First-principles data

Task: estimate the PET-OMat-S (machine-learned potential) result for PtNi8 (I4/mmm).
Answer: elastic constant C44 123.0 GPa, Poisson's ratio (Hill average) 0.309, longitudinal speed of sound in a polycrystal 5.506 km/s, transverse speed of sound in a polycrystal 2.896 km/s and elastic Debye temperature 428.5 K

Q: What does PET-MAD-S 1.6 (machine-learned potential) give for Al₂Ga₂PSb₃ (P3m1)?
A: The elastic constant C44 is 28.09 GPa, the Poisson's ratio (Hill average) is 0.259, the Vickers hardness (empirical estimate) is 4.981 GPa, the longitudinal speed of sound in a polycrystal is 4.709 km/s, the transverse speed of sound in a polycrystal is 2.687 km/s and the elastic Debye temperature is 297.1 K.

Q: What does MACE-MPA-0 (machine-learned potential) give for Mn₂Ge (P6̄2m) (remark: doubtful: it relaxed to a cell whose proportions differ from the given one's by over 8%)?
A: The elastic constant C44 is 84.55 GPa, the Poisson's ratio (Hill average) is 0.283, the longitudinal speed of sound in a polycrystal is 4.725 km/s, the transverse speed of sound in a polycrystal is 2.597 km/s and the elastic Debye temperature is 361.2 K.

Q: What does PET-MAD-S 1.6 (machine-learned potential) give for AlZr2Ti (P4/mmm)?
A: The elastic constant C44 is 64.23 GPa, the Poisson's ratio (Hill average) is 0.351, the longitudinal speed of sound in a polycrystal is 5.000 km/s, the transverse speed of sound in a polycrystal is 2.396 km/s and the elastic Debye temperature is 295.8 K.

Task: estimate the MACE-MPA-0 (machine-learned potential) result for GaCrVC (P3̄m1).
Answer: elastic constant C44 84.33 GPa, Poisson's ratio (Hill average) 0.280, longitudinal speed of sound in a polycrystal 6.528 km/s, transverse speed of sound in a polycrystal 3.611 km/s and elastic Debye temperature 528.2 K

Task: estimate the PET-OMat-S (machine-learned potential) result for InLiSeTe (R3m).
Answer: elastic constant C44 5.55 GPa, Poisson's ratio (Hill average) 0.297, longitudinal speed of sound in a polycrystal 2.688 km/s, transverse speed of sound in a polycrystal 1.445 km/s and elastic Debye temperature 153.1 K

Q: What does PET-OMat-S (machine-learned potential) give for MnMoCo2Ni4 (P4/mmm) (1 + 1 superlattice)?
A: The elastic constant C44 is 135.8 GPa, the Poisson's ratio (Hill average) is 0.272, the longitudinal speed of sound in a polycrystal is 5.981 km/s, the transverse speed of sound in a polycrystal is 3.349 km/s and the elastic Debye temperature is 491.8 K.

Task: estimate the PET-OMAD-S (machine-learned potential) result for In₃As₂N (I4̄m2).
Answer: elastic constant C44 35.25 GPa, Poisson's ratio (Hill average) 0.323, Vickers hardness (empirical estimate) 4.314 GPa, longitudinal speed of sound in a polycrystal 4.259 km/s, transverse speed of sound in a polycrystal 2.177 km/s and elastic Debye temperature 254.1 K

Q: What does SevenNet-l3i5 (machine-learned potential) give for PbGeSi (P3̄m1)?
A: The elastic constant C44 is 2.67 GPa and the Poisson's ratio (Hill average) is 0.410.

Task: estimate the PET-MAD-S 1.6 (machine-learned potential) result for zinc titanium nitride (ZnTiN₂) (I4₁/amd).
Answer: elastic constant C44 136.1 GPa, Poisson's ratio (Hill average) 0.264, longitudinal speed of sound in a polycrystal 7.716 km/s, transverse speed of sound in a polycrystal 4.372 km/s and elastic Debye temperature 676.0 K

Q: What does SOGGA11 give for NiMoNb₂ (Fm3̄m)?
A: The elastic constant C44 is 56.73 GPa, the Poisson's ratio (Hill average) is 0.377, the longitudinal speed of sound in a polycrystal is 5.244 km/s, the transverse speed of sound in a polycrystal is 2.333 km/s and the elastic Debye temperature is 312.5 K.

Q: What does MACE-MPA-0 (machine-learned potential) give for FeLiSe₂ (I4̄2d) (remark: not the ground state)?
A: The elastic constant C44 is 11.60 GPa, the Poisson's ratio (Hill average) is 0.375, the longitudinal speed of sound in a polycrystal is 3.123 km/s, the transverse speed of sound in a polycrystal is 1.395 km/s and the elastic Debye temperature is 165.0 K.

Q: What does PET-OMat-S+D3(BJ) (machine-learned potential) give for PbZrO₄ (I4̄m2)?
A: The elastic constant C44 is 6.79 GPa and the Poisson's ratio (Hill average) is 0.428.

Task: estimate the SevenNet-0 (machine-learned potential) result for PdNi₁₁V₂Ca₂ (I4/mmm).
Answer: elastic constant C44 48.37 GPa, Poisson's ratio (Hill average) 0.375, longitudinal speed of sound in a polycrystal 4.901 km/s, transverse speed of sound in a polycrystal 2.194 km/s and elastic Debye temperature 313.9 K

Task: estimate the SevenNet-l3i5 (machine-learned potential) result for NiCo₂Fe₂ (R3m).
Answer: elastic constant C44 54.71 GPa, Poisson's ratio (Hill average) 0.271, longitudinal speed of sound in a polycrystal 5.555 km/s, transverse speed of sound in a polycrystal 3.113 km/s and elastic Debye temperature 461.0 K

Task: estimate the MACE-MPA-0 (machine-learned potential) result for LiAgAl2Se4 (I-4) (on the lattice of LiAgGa2Se4).
Answer: elastic constant C44 24.98 GPa, Poisson's ratio (Hill average) 0.303, longitudinal speed of sound in a polycrystal 3.927 km/s, transverse speed of sound in a polycrystal 2.087 km/s and elastic Debye temperature 237.4 K